orthorhombic Ti3B4(001)/cubic HfO2(111) interface / r2SCAN+rVV10 with HSE06 band edges (remark: this method failed a lab check: a barrier's change between two metals on one substrate) / hole barrier 4.70 eV
NiUBa2O6 (Fm-3m, no. 225) / DSH / net magnetic moment 0.20 μB per atom